Calculated properties

Calculations on alpha-Fe2O5P with r2SCAN+U yield an E above hull of 1 meV/atom and a ρ of 4.13 g cm⁻³. Measurements on it find a density of 4.18 g/cm³ (single crystal, direct density measurement).

With hybrid DFT (HSE06), we obtain for Zr2CO (P4/mmm, no. 123) (remark: without LO-TO splitting) a highest Γ-point phonon frequency of 543 1/cm.